Computed values

Q: What does r2SCAN+rVV10 give for Fd-3m PrMg2(100) on Pm-3m HfIr3(100)?
A: The work of separation is 4.03 J/m², the shortest interatomic distance across the interface is 2.64 Å and the V_CPD is -2.06 eV.

Q: What does r2SCAN+rVV10 give for Si3Ge(110) [diamond structure (100)]/zinc silicon arsenide (100), lattice match 3?
A: The work of separation is 2.85 J/m² and the shortest interatomic distance across the interface is 2.32 Å.

Task: estimate the r2SCAN+rVV10 result for Im-3m Ta(110) on I4/mcm SrS2(001) (remark: this method failed a lab check: work of separation).
Answer: work of separation 3.62 J/m²

Q: What does r2SCAN+rVV10 give for a silver(111)/germanium dioxide (0001) (quartz type) stack (remark: this method failed a lab check: a work of adhesion's change between two substrates)?
A: The work of separation is 0.400 J/m², the min(W_sep, 2γ_metal) is 0.396 J/m² and the contact angle is 133 deg.

Q: What does r2SCAN+rVV10 give for aluminum phosphate (10-10)/tin niobate (100)?
A: The work of separation is 0.32 J/m², the shortest interatomic distance across the interface is 2.24 Å and the interface dipole Δ is 0.93 eV.

Task: estimate the r2SCAN+rVV10 result for a titanium nitride (001)/orthorhombic perovskite-type calcium titanate (100) stack (remark: this method failed a lab check: a work of adhesion's change between two substrates).
Answer: work of separation 1.49 J/m², min(W_sep, 2γ_metal) 1.49 J/m² and contact angle 99 deg

Q: What does r2SCAN+rVV10 give for lanthanum monoselenide (100)/beryllium oxide (10-10) (remark: this method failed a lab check: work of separation)?
A: The work of separation is 1.20 J/m².

Task: estimate the r2SCAN+rVV10 result for RuAl(110) on PbWO4(001) (scheelite structure) (remark: this method failed its lab check).
Answer: work of separation 1.05 J/m², min(W_sep, 2γ_metal) 1.05 J/m² and contact angle 128 deg